Calculated properties

Task: estimate the HSE06 result for TlW(PO₄)₂ (space group P1̄).
Answer: computed electronic band gap 1.56 eV

Task: estimate the r²SCAN result for BaTb₂ZnO₅ (space group Pnma) (T = 300 K).
Answer: lattice thermal conductivity along the a axis 3.2 W m-1 K-1, phonon thermal conductivity along b 4.2 W m-1 K-1 and κL along c 3.5 W m-1 K-1

Task: estimate the r2SCAN+SOC result for Ba2Sn (space group Pnma) (remark: The undoped crystal's own electrons and holes change the coefficient by 10 μV/K or more up to 10¹⁹ per cm³ at 600 K and up to 10²⁰ at 900 K, and the second set's often at heavier doping and lower temperature too. Those values, of which some even have their sign reversed, hang on the gap, and on giving electrons and holes the same relaxation time. r2SCAN usually makes a gap too narrow. HSE06 gives these bands a gap of 0.38 eV).
Answer: undoped electrical conductivity over relaxation time at 300 K 0.010 ×10¹⁸ per Ω m s, undoped electrical conductivity over relaxation time at 600 K 0.28 ×10¹⁸ per Ω m s and undoped electrical conductivity over relaxation time at 900 K 1.1 ×10¹⁸ per Ω m s

Q: What does PET-OMAD-S (machine-learned potential) give for Ti₂MoIr (space group Fm3̄m)?
A: The K0 is 201 GPa.